Calculated properties

Within HSEsol, GaLuN<sub>2</sub> (P3m1) is found to have a volume of the conventional unit cell (4 atoms) of 50.24 Å³.
Ge<sub>4</sub>NbRe (C2/m) was studied in MACE-MPA-0 (machine-learned potential), where its volume of the conventional unit cell (12 atoms) equals 187.1 Å³.
Within PET-OMat-S (machine-learned potential), CsB2C6 (Amm2) is found to have a volume of the conventional unit cell (Z = 2) of 285.3 Å³.
Within r2SCAN, CrLi<sub>4</sub>O<sub>6</sub>Pb (C2) is found to have a volume of the unit cell of 235.9 Å³, a number of formula units Z of 2 and a volume per atom of 9.830 Å³.
Within r2SCAN, BrLi<sub>4</sub>N (P4/mmm) is found to have a conventional cell volume of 78.06 Å³, a number of atoms in the cell of 6 and a volume per atom of 13.01 Å³.
N<sub>3</sub>Sc<sub>2</sub>Y (C2/m) was studied in PBE, where its cell volume V equals 301.5 Å³, its number of atoms in the cell equals 24 and its volume per atom equals 12.56 Å³.
Within PET-OMat-S (machine-learned potential), AgAlBr<sub>6</sub>Cs<sub>2</sub> (Fm-3m) is found to have a conventional cell volume of 1308 Å³ and a number of formula units Z of 4.
Within r2SCAN, Ag<sub>2</sub>F<sub>9</sub>K<sub>3</sub>Pd (P-3m1) is found to have a unit cell volume (15 atoms) of 242.2 Å³.
Within r2SCAN+U, AgBa<sub>4</sub>CuO<sub>6</sub> (Cmcm) is found to have a volume of the conventional unit cell (Z = 4) of 847.7 Å³.
Sn3As4 (P-43m) was studied in mBEEF, where its volume of the unit cell equals 199.4 Å³ and its number of atoms in the cell equals 7.
Within r2SCAN, IrLa<sub>2</sub>Si<sub>3</sub> (P6/mmm) is found to have a unit cell volume (Z = 2) of 260.9 Å³ and a volume per atom of 21.74 Å³.
In2PAs (P-4m2) was studied in PBE+D3, where its volume of the unit cell (4 atoms) equals 108.7 Å³ and its volume per atom equals 27.18 Å³.
AlCu (R-3m) was studied in LDA, where its unit cell volume (hexagonal axes) equals 76.23 Å³ and its number of atoms in the cell equals 6.
Within PET-OMat-S (machine-learned potential), Zn3C (R-3m) is found to have a conventional cell volume (hexagonal axes) of 175.1 Å³ and a number of formula units Z of 3.
WRuAl2 (Cmcm) was studied in r2SCAN, where its cell volume (Z = 4) equals 230.5 Å³ and its volume per atom equals 14.41 Å³.
Within WC, Cu2SiTe2S (Cm) is found to have a volume of the unit cell (Z = 2) of 274.8 Å³.